Computed values

Calculations on GdCoPbSi2 in #39 (at 5 GPa) with DFT-PBEsol yield a volume of 17.7 Å³ per atom.